Calculated properties

[r2SCAN+rVV10] orthorhombic UB2O6 (#42): magnetic moment = 0.0 μ_B/atom
[DFT (PBE)] orthorhombic Y3Ga5 (#43): magnetic moment = 0.0 μ_B/atom
[DFT (r2SCAN)] cubic LiInRh4O8 (#216): magnetic moment = 0.0 μ_B/atom
[r2SCAN+rVV10] trigonal ThCu2P2 (#164): magnetic moment = 0.0 μ_B/atom
[DFT (r2SCAN)] tetragonal NiBe2 (#139): magnetic moment = 0.1 μ_B/atom
[r2SCAN+D4] triclinic C3S2Cl3F (#2): magnetic moment = 0.0 μ_B/atom
[DFT (r2SCAN)] monoclinic TlBaScBr6 (#4): magnetic moment = 0.0 μ_B/atom
[optB86b-vdW] trigonal Li2HfN2 (#164): magnetic moment = 0.0 μ_B/atom
[DFT (PBE)] RbCr4O8 (I4/m): magnetic moment = 0.7 μ_B/atom
[DFT (PBE)] monoclinic CuS (#12): magnetic moment = 0.0 μ_B/atom
[DFT (r2SCAN)] orthorhombic Na2ZnCl4 (#62): magnetic moment = 0.0 μ_B/atom
[DFT (r2SCAN)] BaLa2MgO5 (I4/mcm): magnetic moment = 0.0 μ_B/atom
[r2SCAN+rVV10] Yb2CdSb2 (Cmc21): magnetic moment = 0.0 μ_B/atom
[DFT (r2SCAN)] orthorhombic CsIrGe (#63): magnetic moment = 0.0 μ_B/atom
[DFT (r2SCAN)] monoclinic Ra3Ga3NbSi2O14 (#5): magnetic moment = 0.0 μ_B/atom
[DFT (PBE)] monoclinic Li4YScSi3 (#6): magnetic moment = 0.0 μ_B/atom
[DFT (r2SCAN)] rhombohedral Ti6Ru2Os7Ge5 (#160): magnetic moment = 0.0 μ_B/atom
[DFT (r2SCAN)] orthorhombic Li2NiMnO4 (#74): magnetic moment = 0.1 μ_B/atom
[r2SCAN+rVV10] Sr3Si2As4 (C2/c): magnetic moment = 0.0 μ_B/atom
[DFT (r2SCAN)] rhombohedral B3AsSe6 (#148): magnetic moment = 0.0 μ_B/atom
[revPBE] cubic TiF2 (#225): magnetic moment = 0.7 μ_B/atom
[DFT (r2SCAN)] Pd2In (P63/mmc): magnetic moment = 0.0 μ_B/atom
[DFT (r2SCAN)] CaYCd2 (Fm-3m): magnetic moment = 0.0 μ_B/atom
[DFT (PBEsol)] triclinic Hg2B5O9Cl·H2O (#1): magnetic moment = 0.0 μ_B/atom
[DFT (PBE)] cubic TiVTe (#216): magnetic moment = 1.0 μ_B/atom
[DFT (r2SCAN)] orthorhombic BaSmMn2O6 (#44) (remark: 4f moments left out): magnetic moment = 0.7 μ_B/atom
[DFT (r2SCAN)] Tl4BaV2O8 (Cmc21): magnetic moment = 0.0 μ_B/atom
[DFT (r2SCAN)] CePa4 (P4/nmm): magnetic moment = 0.0 μ_B/atom
[DFT (r2SCAN)] BaPtC3 (P6/mmm): magnetic moment = 0.0 μ_B/atom
[DFT (PBE)] orthorhombic KLu2F7 (#65): magnetic moment = 0.0 μ_B/atom
[DFT (PBE)] CsAgBr2 (Cmcm): magnetic moment = 0.0 μ_B/atom
[DFT (PBEsol)] Heusler Ni2MnSb (#225) (remark: the magnetic order is undecided): magnetic moment = 1.0 μ_B/atom [observed: saturation moment per atom = 0.825 μB]